DFT results

Compound & Space group & Functional & Result \\
\hline
Ba2SiTe5 & Cm & r2SCAN+rVV10 & ρ 5.07 g/cc \\
rhombohedral manganese aluminum iodide Mn$_{3}$AlI$_{7}$ & R-3, rhombohedral & r2SCAN+U+rVV10 & ρ 4.37 g/cc; energy relative to the most stable decomposition products 156 meV/atom \\
orthorhombic bismuth molybdenum oxide BiMoO$_{4}$ & Cmcm, orthorhombic & r2SCAN+U & ρ 7.47 g/cc \\
monoclinic barium iron niobium oxide Ba$_{3}$FeNb$_{2}$O$_{9}$ & C2/m, monoclinic & r2SCAN+U & ρ 6.36 g/cc \\